DFT results

Formula; Space group; Functional; Remark; Result
lanthanum ditelluride; Pma2, #28; r2SCAN + SOC; The undoped crystal's own electrons and holes change the coefficient by 10 μV/K or more up to 10²⁰ per cm³ at 300 K, up to 10²⁰ at 600 K and up to 10²⁰ at 900 K, and the second set's often at heavier doping and lower temperature too. Those values hang on the overlap, and on giving electrons and holes the same relaxation time. r2SCAN can close a real gap. HSE06 gives these bands no gap; "intrinsic σ/τ along c at 300 K 2.6 ×10¹⁸ per Ω m s; intrinsic σ/τ along c at 600 K 2.7 ×10¹⁸ per Ω m s; intrinsic σ/τ along c at 900 K 3.0 ×10¹⁸ per Ω m s"
ZrTi2Pt4Sb4; I-42m; r2SCAN + SOC; The undoped crystal's own electrons and holes change the coefficient by 10 μV/K or more up to 10¹⁹ per cm³ at 900 K, and the second set's often at heavier doping and lower temperature too. Those values hang on the gap, and on giving electrons and holes the same relaxation time. HSE06 gives these bands a gap of 1.40 eV; "intrinsic σ/τ at 600 K 0.00095 ×10¹⁸ per Ω m s; intrinsic σ/τ at 900 K 0.035 ×10¹⁸ per Ω m s"